Calculated properties

We ran r2SCAN meta-GGA on cubic Nb3Zn (space group Pm-3n) and found that its volume of the unit cell (Z = 2) is 136.6 Å³ and its volume per atom is 17.07 Å³.
We ran DFT (PBE) on cubic WCr (space group Pm-3m) and found that its cell volume V is 27.72 Å³ and its number of formula units Z is 1.
When tetragonal Ti3PtAu2 (space group P4/mmm) is calculated with r2SCAN meta-GGA, the unit cell volume is 100.8 Å³, the number of atoms in the cell is 6 and the volume per atom is 16.80 Å³.
When Hg4I (space group P6/mmm) is calculated with r2SCAN+rVV10, the volume of the conventional unit cell (5 atoms) is 160.7 Å³ and the volume per atom is 32.14 Å³.
When inverse spinel NiFe2O4 (space group Imma) is calculated with r2SCAN meta-GGA, the cell volume (Z = 4) is 286.7 Å³ and the volume per atom is 10.24 Å³.
We ran r2SCAN meta-GGA on double perovskite Ca2AlTaO6 and found that its cell volume (Z = 2) is 221.2 Å³ and its volume per atom is 11.06 Å³.
When krauskopfite (BaSi2O4(OH)2·2H2O) is calculated with r2SCAN meta-GGA, the unit cell volume is 699.7 Å³ and the number of atoms in the cell is 68.
When HfTaMoS6 (space group R3) is calculated with rVV10, the volume of the unit cell (hexagonal axes, 27 atoms) is 556.4 Å³ and the volume per atom is 20.61 Å³.
We ran r2SCAN meta-GGA on rhombohedral Rh4P4SeS3 (space group R3) and found that its conventional cell volume (hexagonal axes) is 557.1 Å³, its number of atoms in the cell is 36 and its volume per atom is 15.48 Å³.
We ran PET-OMat-S (machine-learned potential) on cubic double perovskite Sr2MnMoO6 and found that its volume of the unit cell (40 atoms) is 530.3 Å³.
We ran LDA+U on scheelite-type YVO4 (space group I41/a) and found that its unit cell volume is 272.6 Å³ and its number of atoms in the cell is 24.
We ran r2SCAN+rVV10 on rhombohedral CaZrN2 (space group R-3m) and found that its unit cell volume (hexagonal axes) is 158.3 Å³, its number of atoms in the cell is 12 and its volume per atom is 13.19 Å³.
When orthorhombic PtAl4 (space group Ccce) is calculated with DFT (PBEsol), the unit cell volume is 348.3 Å³ and the number of formula units Z is 4.
When monoclinic TaAsP (space group C2/m) is calculated with r2SCAN meta-GGA, the volume of the unit cell is 205.1 Å³, the number of atoms in the cell is 12 and the volume per atom is 17.09 Å³.
When spinel ZnAl2Se4 is calculated with DFT (PBE), the volume of the conventional unit cell is 1223 Å³ and the number of formula units Z is 8.
When orthorhombic SmYGe2 (space group Pmn21) is calculated with r2SCAN meta-GGA, the conventional cell volume is 187.0 Å³, the number of atoms in the cell is 8 and the volume per atom is 23.38 Å³.
When monoclinic NaCa2GdFe4Ti8O24 (space group Pm) is calculated with r2SCAN+U, the unit-cell volume (40 atoms) is 427.2 Å³.
When monoclinic ZrSiO4 (space group P21) is calculated with MACE-MPA-0 (machine-learned potential), the unit-cell volume is 215.2 Å³ and the number of atoms in the cell is 12.
When tetragonal WNi4 (space group I4/m) is calculated with r2SCAN meta-GGA, the unit cell volume (10 atoms) is 113.6 Å³ and the volume per atom is 11.36 Å³.
When orthorhombic SrGeSn2O6 (space group Imm2) is calculated with r2SCAN meta-GGA (remark: doubtful: this method may have relaxed the cell to another structure than the given one), the conventional cell volume is 262.1 Å³ and the number of formula units Z is 2.
We ran r2SCAN+rVV10 on trigonal Cs2SnAs2Te6 (space group P-3) and found that its cell volume (11 atoms) is 430.8 Å³.
When ilmenite-type CuVO3 (space group R-3) is calculated with DFT (PBEsol), the volume of the conventional unit cell (hexagonal axes, Z = 6) is 292.1 Å³ and the volume per atom is 9.736 Å³.
We ran rev-vdW-DF2 on monoclinic Zr4Se3Te5 (space group Cm) and found that its cell volume V is 690.7 Å³ and its number of formula units Z is 2.
We ran MACE-MPA-0 (machine-learned potential) on Mn2S3 (space group R-3c) and found that its unit-cell volume (hexagonal axes) is 488.2 Å³ and its number of atoms in the cell is 30.